tetragonal Pt₃Nb (I4/mmm) by DFT (r2SCAN) => N(E) within ~0.4 eV of E_F 0.506 states/eV per atom
A15 BiNb₃ by hybrid DFT (HSE06) => N(E) within ~0.4 eV of E_F 0.381 states/eV per atom, Γ-point frequency of the computational cell's topmost phonon branch 220.0 cm^-1